Calculated properties

We ran PET-OMat-S (machine-learned potential) on AgInSn2 (P4/mmm) and found that its lowest optical phonon at the zone centre (negative if imaginary) is 42.22 cm⁻¹.
When MgAg6Ga8 (R-3) is calculated with r2SCAN meta-GGA, the absorption of a small sphere in water (400 to 700 nm) is 8.6 μm²/μm³ and the absorption of a small sphere in water (700 to 1350 nm) is 2.4 μm²/μm³.
We ran PET-OMat-S (machine-learned potential) on HfZr4TiN6 (P4mm) and found that its bulk modulus is 242 GPa.
When PbSe2 (I4/mcm) (+1.5% uniaxial strain along [100]) is calculated with GFN1-xTB (tight binding), the lowest optical phonon at the zone centre (negative if imaginary) is 40.10 cm⁻¹.
We ran r2SCAN+rVV10 on a tetragonal Cu2ZnSnS4(100)/trigonal BaSb2O6(10-12) junction and found that its shortest distance across is 2.02 Å.
We ran r2SCAN meta-GGA on Sr6Nb2O11 (P1) and found that its elastic constant (C45) is 1.8 GPa, its elastic constant (C46) is 0.4 GPa and its elastic constant (C56) is 0.0 GPa.
We ran r2SCAN meta-GGA on FeNi7 (Fm-3m) and found that its magnetic moment is 1.0 μB/atom.
We ran r2SCAN meta-GGA on SrHgAs2O7 (P-1) and found that its nearest neighbours (As–O) is 1.66 Å, its nearest neighbours (Hg–O) is 2.28 Å and its nearest neighbours (Sr–O) is 2.52 Å.
When Hf2AuC (P6_3/mmc) is calculated with r2SCAN meta-GGA, the plasma frequency is 3.98 eV, the rms Fermi velocity is 3.65 ×10⁵ m/s, the resistivity times mean free path is 12.2 ×10⁻¹⁶ Ω m², the lowest plasma frequency is 3.50 eV, the highest plasma frequency is 4.20 eV and the resistivity times mean free path along best axis is 11.1 ×10⁻¹⁶ Ω m².
When C8H10Cu2I3NO2 (P-1) is calculated with r2SCAN+rVV10 shifted to the HSE06 gap, the refractive index at 589 nm (at 44° from b) is 1.72, the refractive index at 589 nm (at 12° from a) is 2.08 and the refractive index at 589 nm (at 50° from b) is 2.10.
We ran r2SCAN meta-GGA on La3Cu2In (P4/mmm) and found that its formation energy is -0.3 eV/atom.
We ran r2SCAN meta-GGA on Mg8Ni7RuRh8In8 (I-4m2) and found that its formation energy is -0.4 eV/atom.
We ran r2SCAN meta-GGA on AgBeAlO3 (P3m1) and found that its formation energy is -2.4 eV/atom.
We ran r2SCANh on W4Re3Ir (Im-3m) and found that its formation energy is 0.1 eV/atom.
When AgBSe2 (C2/c) is calculated with r2SCAN meta-GGA, the theoretical band gap is 1.2 eV.
We ran r2SCAN meta-GGA on TiP4 (C2/c) and found that its mean Bader basin volume (Ti) is 10.3 Å³ and its mean Bader basin volume (P) is 19.1 Å³.